compound	symmetry	theory	result
CSi4	P1	SevenNet-l3i5 (machine-learned potential)	unit cell volume 157.8 Å³; number of atoms in the cell 10; volume per atom 15.78 Å³
GeMoN2S	P3m1	HSE06	unit-cell volume (5 atoms) 73.65 Å³
MgS	F-43m	rVV10	unit cell volume (8 atoms) 183.8 Å³
Fe9Ni3C5	P-62m	GGA-PBE	volume of the unit cell (17 atoms) 155.2 Å³
VCr2	P-3m1	GGA-PBEsol	unit cell volume (3 atoms) 36.12 Å³
NaKSeS	P3m1	WC	volume of the unit cell (4 atoms) 111.6 Å³
W3NbS2Se4Te2	P3m1	rev-vdW-DF2	cell volume (12 atoms) 255.5 Å³
Cd4Hg4Se2TeS5	Cm	GGA-PBEsol	cell volume V (32 atoms) 866.2 Å³; volume per atom 27.07 Å³
Tl2ZnMnBr6	I4	r2SCAN+U+rVV10	unit cell volume (20 atoms) 568.0 Å³
Hf2Zr2CN3	P3m1	PET-OMat-S (machine-learned potential)	cell volume (Z = 1) 97.44 Å³; volume per atom 12.18 Å³
CSe2	Pa-3	rVV10	cell volume 347.0 Å³; number of formula units Z 4; volume per atom 28.92 Å³
Li2BaSnSe4	I-42m	r²SCAN	volume of the unit cell 437.4 Å³; number of atoms in the cell 16; volume per atom 27.34 Å³
NiAs-type BaO	P6_3/mmc	AM05	unit cell volume (4 atoms) 80.75 Å³
Cu2Co2AsSb	P4mm	GGA-PBE	unit cell volume 87.42 Å³; number of formula units Z 1
GeSiO4	C222_1	r²SCAN	unit cell volume 343.9 Å³; number of formula units Z 4
CdSe	P3_221	PET-MAD-S 1.6+D3(BJ) (machine-learned potential)	conventional cell volume (Z = 3) 148.5 Å³